Simulation summary

Crystal	Space group	Case	Method	Remark	Result
α-quartz germanium dioxide	-	interstitial Fe (Feᵢ) diffusion, 3+ charge state, unpaired electrons: 5	HSE06 hybrid DFT	-	migration barrier (along [0 0 1]) 0.37 eV
ScNiRuAl	Pmmm	-	r2SCAN meta-GGA	-	states at the Fermi level per eV per atom of its element (Sc 3d) 0.24; states at the Fermi level per eV per atom of its element (Ni 3d) 0.14; states at the Fermi level per eV per atom of its element (Ru 4d) 0.13; states at the Fermi level per eV per atom of its element (Al 3p) 0.14
Au₂Sb₃Xe₂F₁₉(011̄) surface	P1̄	outermost layer half a layer of F, subsurface F, half a layer of F and Sb, from the bulk band edges	r²SCAN+rVV10	-	surface ionization energy 8.7 eV
AgP₃S₆	P2/c	holes	HSE06 + SOC	-	highest power factor over relaxation time (300 K) 17 ×10¹⁰ W/(m K² s); highest power factor over relaxation time (600 K) 29 ×10¹⁰ W/(m K² s); highest power factor over relaxation time (900 K) 32 ×10¹⁰ W/(m K² s)
SrYMg₂Au₄	R3̄m	-	r2SCAN meta-GGA	-	states at Fermi level with spin-orbit coupling 0.42 per eV per atom
MnTi₃Sb₂(PO₄)₆	P1	-	r²SCAN+U	-	electron density of states mass 12 m_e; effective density of conduction states at 300 K 1.1e+21 per cm³; distance to the next conduction band of its spin 0.17 eV; distance to the conduction bottom of the other spin 0.19 eV; hole mass 36 m_e; hole density of states mass 8.9 m_e
1L-Mo₀.₅W₀.₅Te₂/1L-PtSeTe	-	-	HSE06 with r²SCAN's spin-orbit shift	-	calculated lower sheet's gap 1.131 eV; calculated upper sheet's gap 1.286 eV
Nb₄RhPt₃	P4/mmm	-	r2SCAN meta-GGA	-	resistivity times mean free path along worst axis 13.9 ×10⁻¹⁶ Ω m²
Zn₃InAlO₆	R3m	n-type carriers	r²SCAN + SOC	-	Seebeck coefficient at 900 K (doping 1e+18 per cm³) -474 μV/K; Seebeck coefficient at 900 K (doping 1e+19 per cm³) -279 μV/K; Seebeck coefficient at 900 K (doping 1e+20 per cm³) -110 μV/K
MgCdHf2Ti2O10	Cm	-	GGA-PBEsol	doubtful	mean electron effective mass 4.41 m_e
ordered AgTe₀.₅S₁.₅	Cmc2₁	-	r²SCAN+rVV10	-	energy above hull 56 meV/atom; cohesive energy 3.04 eV/atom; density 4.84 g/cm³; formation energy with spin-orbit coupling -0.022 eV/atom
TlCuGaF₆	C2	-	r²SCAN+U	-	field gradient Vzz (Ga) 2.51 ×10²¹ V/m²; field gradient's asymmetry (Ga) 0.63; quadrupole coupling size (Ga) 10.4 MHz; highest NQR line (Ga) 5.52 MHz
Ta2SnO6	C2/m	(010) surface, 5.8 Å film	HISS	-	calculated band gap 4.4 eV
Mg₃Si₆P₈	P4₃32	substitutional O impurity at the P site, site 24e, (x, y, z) = (0.11, 0.14, 0.38), μ limit with the lowest defect E_form	r²SCAN with HSE06 band edges	-	formation energy with Fermi level in mid gap 1.57 eV
La₃MnGa₅O₁₄	P321	-	r²SCAN+U	-	vibrational free energy (50 K) 65 meV/atom; vibrational free energy (100 K) 63 meV/atom; vibrational free energy (200 K) 53 meV/atom; vibrational free energy (298 K) 35 meV/atom; vibrational free energy (600 K) -56 meV/atom; vibrational free energy (1000 K) -232 meV/atom
MgCoNi	Imma	-	r2SCAN meta-GGA	-	mean Bader basin volume (Mg) 5.7 Å³; mean Bader basin volume (Co) 16.4 Å³; mean Bader basin volume (Ni) 17.5 Å³
Cs₂GeCl₄	I4/mmm	-	r²SCAN+rVV10 shifted to the HSE06 gap	-	calculated onset above band gap 0.00 eV; onset of direct absorption at 10 per μm 2.24 eV; direct absorption at 589 nm 0.00 per μm; efficiency of an ideal solar cell 0.5 μm thick by direct absorption 19.9 %
β-PbF₂(111)/hexagonal WSe₂(0001) junction	-	-	r²SCAN+rVV10	-	work of separation 0.30 J/m²; shortest distance across 3.24 Å; interface dipole 0.08 eV
CsTmBeSe₃	P2₁/m	-	r²SCAN+rVV10	-	hole mass (along b) 0.26 m_e; hole mass (along a) 4.1 m_e
K₂ScCrS₄	P2/m	-	r2SCAN meta-GGA	-	mean spins with what they induce (Cr) 3 μB
ordered Mg₀.₂₅Hg₀.₇₅S	P4̄3m	-	r²SCAN+rVV10 and r²SCAN	-	mean longitudinal polar phonon 23 meV
ytterbium oxysulfide (Yb₂O₂S)	P3̄m1	under 12 GPa pressure	r2SCAN meta-GGA	4f levels left out	hole mass (harmonic mean over directions) 0.883 m_e
P21/m Bi2In4S9(100) on P-421m BaTe3(001)	-	-	r²SCAN+rVV10 with HSE06 band edges	-	valence offset (film less substrate) -1.06 eV
PaNF	R-3m	-	r2SCAN meta-GGA	-	sizes of spin moments (with spin-orbit coupling, Pa) 0.35 μB